Simulation summary

With r2SCAN, we obtain for Na3OsO5 (space group P3121) an elastic constant C11 of 85.1 GPa, an elastic constant C12 of 35.6 GPa, an elastic constant C13 of 34.1 GPa, an elastic constant C33 of 76.2 GPa, an elastic constant C44 of 24.9 GPa and an elastic constant C14 of 2.8 GPa.
With r2SCAN, we obtain for La2RuInC (space group #123) a spectral reflectance R(λ) at 450 nm of 52 %, a spectral reflectance R(λ) at 550 nm of 55 %, a spectral reflectance R(λ) at 633 nm of 59 % and a spectral reflectance R(λ) at 650 nm of 59 %.
With SevenNet-l3i5 (machine-learned potential), we obtain for Ru3IrGa4 (space group R-3m) (remark: without LO-TO splitting) a maximum zone-center phonon frequency (no LO-TO splitting) of 200 cm^-1.
With r2SCAN, we obtain for YSc2Mg (space group #71) a 4d orbital population per Y atom (occupied states) of 2.4, a DOS-weighted average of E − E_F over occupied Y 4d states of -0.99 eV, a 3d orbital population per Sc atom (occupied states) of 1.8 and a DOS-weighted average of E − E_F over occupied Sc 3d states of -0.75 eV.
With HSE06 with spin–orbit coupling, we obtain for electrons in Y2Si3O3N4 (space group P-421m) a peak thermoelectric power factor per relaxation time at room temperature of 3.2 ×10¹⁰ W/(m K² s), a peak thermoelectric power factor per relaxation time at 600 K of 8.6 ×10¹⁰ W/(m K² s) and a peak thermoelectric power factor per relaxation time at 900 K of 15 ×10¹⁰ W/(m K² s).
Calculations on RbNpCl2F6 (space group #71) with r2SCAN+rVV10 yield a total magnetic moment per atom of 0.20 μB/atom.
With r2SCAN, we obtain for Y6As3PSe2 (space group #12) (remark: metallic, and in good metals electrons carry most of the heat) a bulk/shear modulus ratio of 1.47, a v_l of 5.42 km/s, a transverse speed of sound of 3.24 km/s, an average sound velocity of 3.58 km/s, a Debye temperature θ_D of 369 K and a minimum lattice contribution to the thermal conductivity of 0.79 W m⁻¹ K⁻¹.
Calculations on K2Mg2Si2O7 (space group P-31m) with LDA (remark: doubtful: it includes the strain energy of another functional's geometry) yield a formation energy of -2.97 eV per atom.
Calculations on NbSi3CGe3 (space group #38) with PET-OMAD-S (machine-learned potential) yield a formation energy of 0.21 eV per atom.
Calculations on S substituting for Si at the type-B NiSi2(111)/Si(111) interface (incorporated dose: 1.95x10^14 at/cm2) with r2SCAN (remark: a lone dopant may differ; an idealized interface; this method failed its lab check) yield an E(Si site, interior of Si) − E(main interface site) of 0.71 eV, an E(Si site, 6th atomic layer of Si) − E(main interface site) of 0.75 eV, an energy for Si-site substitution in the third atomic layer of Si with respect to the main interfacial site of 0.77 eV, an energy for Si-site substitution in the second atomic layer of Si with respect to the main interfacial site of 0.64 eV, a total energy with the impurity replacing Si in the first atomic layer of Si minus that with it at the main interface site of 0.49 eV and an energy change on moving the impurity from the main interface site to the Si site in the first atomic layer of NiSi2 of 0.00 eV.
Calculations on SnVS4 (space group R3m) (on the lattice of SnMoS4) with r2SCAN+rVV10 yield a total magnetic moment per atom of 0.17 μB/atom.
With HSE06, we obtain for C18H18Bi2Br6S4 (space group #2) a calculated monolayer bandgap E_g of 2.98 eV.
Calculations on a Sb substitutional on Ge (SbGe) in scheelite-type hafnium germanate with r2SCAN with HSE06 band edges (remark: further charges may be stable) yield a ZPL energy for hole capture by the -1 charge state of 4.12 eV, a relaxation energy E_rel (hole capture, initial charge -1) of 1.09 eV, an avg. phonon energy (h⁺ capture at q = -1) of 77 meV, a Huang–Rhys factor S (lower bound, hole capture, q = -1) of 14.2 and a free-to-bound emission peak (radiative hole capture, initial q = -1) of 3.03 eV.
Calculations on SrBr2·H2O (space group #62) with r2SCAN yield an electron Fröhlich coupling constant of 2.94, a stabilisation energy of the electron polaron of 82 meV, an e⁻ polaron eff. mass of 0.59 m_0, a dimensionless Fröhlich hole–phonon coupling constant of 6.53 and an average LO phonon energy of 27 meV.
With LDA, we obtain for Bi substituting for S (site 8 of 8) in Cd3HgS4 (space group P1) (1 in 16) a calculated energy gap between occupied and unoccupied states of 0.000 eV.
With HSE06, we obtain for a pair made of a Ca substitutional on Ga and a Si substitutional on Ga (CaGa–SiGa) in beta-gallium(III) oxide a trap level E_t − E_v (+/0) of 0.49 eV and a trap depth E_c − E_t (+/0) of 3.69 eV.
With r2SCAN, we obtain for HfZn2Ga2 (space group #63) (remark: metallic, and in good metals electrons carry most of the heat) a bulk/shear modulus ratio of 1.56, a v_l of 4.69 km/s, a transverse speed of sound of 2.76 km/s, an average sound velocity of 3.06 km/s, a Debye temperature θ_D of 361 K and a minimum lattice contribution to the thermal conductivity of 0.89 W m⁻¹ K⁻¹.
With r2SCAN, we obtain for HfTa2AlC2 (space group P63/mmc) a total magnetic moment per atom of 0.00 μB/atom.
Calculations on Sr2Si2Se5 (space group #14) with r2SCAN+rVV10 shifted to the HSE06 gap yield a principal refractive index at 589 nm (axis close to the bc-plane normal) of 2.59, a refractive index along the b axis at 589 nm of 2.64 and a principal refractive index at 589 nm (axis inclined 5° to c) of 2.67.
Calculations on Ni8Mg (space group I4/mmm) with MACE-MPA-0 (machine-learned potential) yield a bulk modulus B_0 of 160 GPa.
Calculations on monolayer arsenene on Ti(0001) with r2SCAN+rVV10 with HSE06 band edges (remark: the sheet didn't stay whole; this method failed a lab check: a barrier's change between two contacts, against spectra) yield an n-type Schottky barrier of 1.165 eV and a p-type Schottky barrier of 0.94 eV.
With r2SCAN, we obtain for LaMnGe2 (space group #63) an atomic volume of 21.3 Å³/atom.
With r2SCAN, we obtain for La3Zn11 (space group Immm) a density of states at the Fermi level of 0.49 per eV per atom.
With r2SCAN, we obtain for VW4Ir5 (space group P4/mmm) a N(E_F) including spin-orbit coupling of 0.51 per eV per atom and a binding energy per atom relative to free atoms (SOC included) of 7.04 eV per atom.